{"compound": "tetragonal Cd₂OS", "space_group": "I4̄2d", "system": "O_S–S_O double antisite, charge: 0", "method": "DFT-r2SCAN", "E_f (close antisite pair) [eV]": 0.32}